Simulation summary

[r²SCAN with HSE06 band edges] Mg4CdS5 (I-4m2), Mg vacancy, site 4e at 0 0 0.4 (remark: further charges may be stable): number of unpaired electrons per defect of charge +4 = 0.00, number of unpaired electrons per defect of charge +2 = 0.00, number of unpaired electrons per defect of charge -1 = 1, number of unpaired electrons per defect of charge -2 = 0.00
[r²SCAN with HSE06 band edges] grossite (CA2), vacant Al site, site 8f at 0.12 0.44 0.74: number of unpaired electrons per defect of charge +2 = 1, number of unpaired electrons per defect of charge +1 = 0.00, number of unpaired electrons per defect of charge 0 = 1, number of unpaired electrons per defect of charge -1 = 0.00, number of unpaired electrons per defect of charge -2 = 1, number of unpaired electrons per defect of charge -3 = 0.00
[r²SCAN with HSE06 band edges] tetragonal strontium trisulfide (SrS3) (P-42_1m), substitutional N impurity at the S site, site 4e at 0.18 0.68 0.47: number of unpaired electrons per defect of charge +1 = 0.00, number of unpaired electrons per defect of charge 0 = 1, number of unpaired electrons per defect of charge -1 = 0.00
[r²SCAN with HSE06 band edges] stannite copper cadmium tin selenide, substitutional Mn impurity at the Sn site (remark: further charges may be stable): number of unpaired electrons per defect of charge 0 = 3, number of unpaired electrons per defect of charge -1 = 4, number of unpaired electrons per defect of charge -2 = 5
[r²SCAN+rVV10 with HSE06 band edges] CuAlBr4 (P-42c), Ti on Al's site: number of unpaired electrons per defect of charge +1 = 0.00, number of unpaired electrons per defect of charge 0 = 1, number of unpaired electrons per defect of charge -1 = 2
[r²SCAN+rVV10 with HSE06 band edges] orthorhombic ordered Mg0.5Zn0.5Se (Pna2_1), substitutional Ni impurity at the Mg site (remark: further charges may be stable): number of unpaired electrons per defect of charge +1 = 3, number of unpaired electrons per defect of charge 0 = 2, number of unpaired electrons per defect of charge -1 = 1
[r²SCAN with HSE06 band edges] rhombohedral scandium carbodiimide (Sc2(CN2)3) (R-3c), substitutional Mg impurity at the Sc site (remark: further charges may be stable): number of unpaired electrons per defect of charge 0 = 1, number of unpaired electrons per defect of charge -1 = 0.00
[r²SCAN+rVV10 with HSE06 band edges] Cs2Ni3S4 (P63/mmc), interstitial S (remark: further charges may be stable): number of unpaired electrons per defect of charge 0 = 0.00, number of unpaired electrons per defect of charge -1 = 1
[r²SCAN+rVV10 with HSE06 band edges] hexagonal K6Na3GaSb4 (P6_3/mmc), Na-on-Ga antisite defect: number of unpaired electrons per defect of charge +1 = 1, number of unpaired electrons per defect of charge -1 = 1, number of unpaired electrons per defect of charge -2 = 0.00
[r²SCAN with HSE06 band edges] triclinic BiZn2VO6 (P-1), substitutional Al impurity at the Zn site, site 2i at 0.28 0.91 0.59 (remark: further charges may be stable): number of unpaired electrons per defect of charge +1 = 0.00, number of unpaired electrons per defect of charge 0 = 1
[r²SCAN with HSE06 band edges] hexagonal Sr3Ta6Si4O26 (P-62m), substitutional F impurity at the O site, site 3f at 0.78 0 0 (remark: further charges may be stable): number of unpaired electrons per defect of charge +1 = 0.00, number of unpaired electrons per defect of charge 0 = 1
[r²SCAN with HSE06 band edges] CaFe2O4-type strontium indium oxide, In-on-Sr antisite defect (remark: further charges may be stable): number of unpaired electrons per defect of charge +1 = 0.00, number of unpaired electrons per defect of charge 0 = 1
[r²SCAN with HSE06 band edges] T2-MgAl2C2 (P-3m1), V on Mg's site: number of unpaired electrons per defect of charge +2 = 1, number of unpaired electrons per defect of charge +1 = 2, number of unpaired electrons per defect of charge 0 = 3
[r²SCAN with HSE06 band edges] luzonite Ga3AlAs4 (P-43m), interstitial As: number of unpaired electrons per defect of charge +1 = 0.00, number of unpaired electrons per defect of charge 0 = 1, number of unpaired electrons per defect of charge -1 = 0.00
[r²SCAN with HSE06 band edges] WO3 (P21/c), Sb on W's site: number of unpaired electrons per defect of charge +2 = 1, number of unpaired electrons per defect of charge +1 = 0.00, number of unpaired electrons per defect of charge 0 = 1, number of unpaired electrons per defect of charge -1 = 0.00
[r²SCAN with HSE06 band edges] orthorhombic Mg3SeS2 (Immm), substitutional N impurity at the Se site (remark: further charges may be stable): number of unpaired electrons per defect of charge 0 = 1, number of unpaired electrons per defect of charge -1 = 0.00
[r²SCAN with HSE06 band edges] HfZr3O8 (I-42m), Al on Zr's site, site 2b at 0 0 0.5: number of unpaired electrons per defect of charge +3 = 0.00, number of unpaired electrons per defect of charge +2 = 1, number of unpaired electrons per defect of charge +1 = 0.00, number of unpaired electrons per defect of charge -1 = 0.00
[r²SCAN with HSE06 band edges] orthorhombic In2SnO5 (Cmcm), vacant Sn site: number of unpaired electrons per defect of charge +3 = 1, number of unpaired electrons per defect of charge +1 = 1, number of unpaired electrons per defect of charge 0 = 2, number of unpaired electrons per defect of charge -1 = 1
[r²SCAN with HSE06 band edges] monoclinic LiTa3O8 (C2/c), substitutional N impurity at the O site, site 8f at 0.12 0.32 0.08: number of unpaired electrons per defect of charge +2 = 1, number of unpaired electrons per defect of charge +1 = 0.00, number of unpaired electrons per defect of charge -1 = 0.00
[r²SCAN+rVV10 with HSE06 band edges] tetragonal ordered AlSb0.5As0.5 (P-4m2), Sb-on-Al antisite defect: number of unpaired electrons per defect of charge +2 = 0.00, number of unpaired electrons per defect of charge +1 = 1, number of unpaired electrons per defect of charge 0 = 0.00
[r²SCAN with HSE06 band edges] orthorhombic CaZrO3 (Pnma), Li on Ca's site: number of unpaired electrons per defect of charge +1 = 0.00, number of unpaired electrons per defect of charge 0 = 1, number of unpaired electrons per defect of charge -1 = 0.00
[r²SCAN with HSE06 band edges] orthorhombic Zn3WN4 (Pmn2_1), substitutional Ce impurity at the Zn site, site 2a at 0 0.17 0: number of unpaired electrons per defect of charge +2 = 0.00, number of unpaired electrons per defect of charge +1 = 1, number of unpaired electrons per defect of charge 0 = 2, number of unpaired electrons per defect of charge -1 = 3
[r²SCAN with HSE06 band edges] monoclinic TmMoO4F (C2/m), substitutional Nb impurity at the Mo site (remark: further charges may be stable): number of unpaired electrons per defect of charge 0 = 1, number of unpaired electrons per defect of charge -1 = 0.00
[r²SCAN+rVV10 with HSE06 band edges] InBr3 (R-3), S on Br's site: number of unpaired electrons per defect of charge +3 = 0.00, number of unpaired electrons per defect of charge +1 = 0.00, number of unpaired electrons per defect of charge 0 = 1, number of unpaired electrons per defect of charge -1 = 0.00
[r²SCAN with HSE06 band edges] orthorhombic Ca4MgSi2N6 (Fddd), vacant Ca site, site 16g at 0.12 0.12 0.47 (remark: further charges may be stable): number of unpaired electrons per defect of charge -1 = 1, number of unpaired electrons per defect of charge -2 = 0.00
[r²SCAN with HSE06 band edges] okayamalite (Ca2SiB2O7), vacant Si site (remark: further charges may be stable): number of unpaired electrons per defect of charge -4 = 0.00
[r²SCAN+rVV10 with HSE06 band edges] chalcopyrite MgSnAs2, substitutional Fe impurity at the Sn site: number of unpaired electrons per defect of charge 0 = 4, number of unpaired electrons per defect of charge -1 = 5
[r²SCAN with HSE06 band edges] tetragonal BiGa2S4 (P4/nnc), substitutional P impurity at the S site: number of unpaired electrons per defect of charge +1 = 0.00, number of unpaired electrons per defect of charge 0 = 1, number of unpaired electrons per defect of charge -1 = 0.00
[r²SCAN with HSE06 band edges] orthorhombic La3BO3N2 (Pnma), vacant B site: number of unpaired electrons per defect of charge +3 = 0.00, number of unpaired electrons per defect of charge +2 = 1, number of unpaired electrons per defect of charge +1 = 0.00, number of unpaired electrons per defect of charge 0 = 1, number of unpaired electrons per defect of charge -1 = 0.00, number of unpaired electrons per defect of charge -3 = 0.00
[r²SCAN with HSE06 band edges] cubic polonium(IV) oxide (PoO2) (Fm-3m), substitutional N impurity at the O site: number of unpaired electrons per defect of charge +3 = 2, number of unpaired electrons per defect of charge +2 = 1, number of unpaired electrons per defect of charge +1 = 0.00, number of unpaired electrons per defect of charge -1 = 0.00
[r²SCAN+rVV10 with HSE06 band edges] monoclinic CsOH·3H2O (P2_1/c), substitutional Ba impurity at the Cs site: number of unpaired electrons per defect of charge +1 = 0.00, number of unpaired electrons per defect of charge 0 = 1
[r²SCAN+rVV10 with HSE06 band edges] triclinic C6H3N2SBr (P-1), vacant Br site (remark: further charges may be stable): number of unpaired electrons per defect of charge 0 = 1